First-principles data

HSE06 predicts that triclinic Be2SiGeP3Sb (P1) has a maximum phonon frequency at Γ (simulation cell) of 593.1 1/cm and a Be2Ge2P3Sb–Be2Si2P3Sb mixing energy (C2 endmembers as reference) of 0.500 meV atom⁻¹.